First-principles data

We ran DD-RSH-CAM on an O vacancy (V_O) in monoclinic Li3Zn2SbO6 in C2/m, No. 12 (site 4i at 0.26 0 0.73) (remark: further charges may be stable) and found that its transition level above valence band (+2/0) is 3.68 eV and its transition level below conduction band (+2/0) is 2.68 eV.

When an O-for-N substitution (O_N) in monoclinic Zn2GeSiN4 in P2_1, No. 4 (site 2a at 0.06 0.34 0.9) is calculated with hybrid DFT (HSE06), the transition level above valence band (+1/0) is 4.12 eV and the transition level below conduction band (+1/0) is 0.04 eV.

When a Si-for-N substitution (Si_N) in orthorhombic Ca3VN3 in Cmcm, No. 63 (site 8g at 0.19 0.62 0.25) is calculated with r²SCAN with HSE06 band edges, the transition level above valence band (+1/0) is 0.33 eV, the transition level below conduction band (+1/0) is 1.55 eV, the transition level above valence band (0/-1) is 1.04 eV and the transition level below conduction band (0/-1) is 0.84 eV.

When Pr on Na's site in Na3As in P63/mmc (site 4f at 1/3 2/3 0.58) is calculated with r²SCAN with HSE06 band edges (remark: further charges may be stable; 4f levels left out), the transition level above valence band (+2/+1) is 0.70 eV, the transition level below conduction band (+2/+1) is 0.04 eV, the transition level above valence band (+1/0) is 0.73 eV and the transition level below conduction band (+1/0) is 0.01 eV.

When a Sn vacancy (V_Sn) in tetragonal ZnIn2SnP4 in I-42m, No. 121 is calculated with r²SCAN with HSE06 band edges, the transition level above valence band (+2/0) is 0.38 eV and the transition level below conduction band (+2/0) is 1.08 eV.

When Ba on Tm's site in Ba2TmNbO6 in Fm-3m is calculated with r²SCAN with HSE06 band edges (remark: further charges may be stable; 4f levels left out), the transition level above valence band (+1/-1) is 1.24 eV and the transition level below conduction band (+1/-1) is 3.26 eV.

When a vacancy of As next to a vacancy of In in CuAu-I ordered InGaAs2 in P-4m2 (an ordered alloy) is calculated with hybrid DFT (HSE06), the transition level above valence band (+1/0) is 0.10 eV and the transition level below conduction band (+1/0) is 0.53 eV.

When a Ga antisite on the Ag site (Ga_Ag) in monoclinic Ag2Ga2TeS3 in C2, No. 5 is calculated with hybrid DFT (HSE06) (remark: further charges may be stable), the transition level above valence band (+2/0) is 1.06 eV and the transition level below conduction band (+2/0) is 0.85 eV.

When the Re–vacancy complex (Re_W–V_Se) in 2H-WSe2 in P6_3/mmc, No. 194 is calculated with hybrid DFT (HSE06), the transition level above valence band (+1/0) is 0.31 eV, the transition level below conduction band (+1/0) is 1.14 eV, the transition level above valence band (0/-1) is 1.01 eV and the transition level below conduction band (0/-1) is 0.44 eV.

When a Ho-for-Zn substitution (Ho_Zn) in rhombohedral Zn4Se3S in R3m, No. 160 (site 3a at 0 0 0.74) is calculated with hybrid DFT (HSE06) (remark: 4f levels left out), the transition level above valence band (+1/0) is 2.45 eV and the transition level below conduction band (+1/0) is 0.03 eV.

When a F-for-O substitution (F_O) in tetragonal Cu2HgO4 in I4_1/a, No. 88 is calculated with r²SCAN with HSE06 band edges (remark: further charges may be stable), the transition level above valence band (+1/0) is 1.19 eV.

We ran hybrid DFT (HSE06) on a vacancy of O next to interstitial H in cubic Sc2O3 in Ia-3 (remark: the atom fills the vacancy) and found that its transition level above valence band (+3/+1) is 2.19 eV, its transition level below conduction band (+3/+1) is 3.51 eV, its transition level above valence band (+1/0) is 5.11 eV, its transition level below conduction band (+1/0) is 0.58 eV, its transition level above valence band (0/-1) is 5.15 eV and its transition level below conduction band (0/-1) is 0.55 eV.

We ran r²SCAN with HSE06 band edges on a Bi antisite on the Sr site (Bi_Sr) in trigonal SrBi2O6 in P-31m, No. 162 and found that its transition level above valence band (+1/0) is 2.72 eV and its transition level below conduction band (+1/0) is 0.05 eV.

We ran DD-RSH-CAM on a Zr antisite on the Mo site (Zr_Mo) in monoclinic ZrMo2O8 in C2/m, No. 12 and found that its transition level above valence band (+4/+2) is 2.67 eV, its transition level below conduction band (+4/+2) is 3.25 eV, its transition level above valence band (+2/+1) is 2.83 eV, its transition level below conduction band (+2/+1) is 3.08 eV, its transition level above valence band (-1/-2) is 3.23 eV and its transition level below conduction band (-1/-2) is 2.69 eV.

When a Ga vacancy (V_Ga) in cubic In7GaP8 in F-43m, No. 216 is calculated with r²SCAN+rVV10 with HSE06 band edges (remark: further charges may be stable), the transition level above valence band (+1/-3) is 1.02 eV and the transition level below conduction band (+1/-3) is 0.39 eV.

We ran DFT (r2SCAN) on a Ca-for-Zr substitution (Ca_Zr) in amorphous ZrO2 (mean over sites) (remark: the same calculation in HSE06 failed its lab check; a learned potential made the glass) and found that its transition level above valence band (0/-1) is 1.27 eV, its transition level above valence band (-1/-2) is 0.51 eV and its transition level above valence band (0/-2) is 0.89 eV.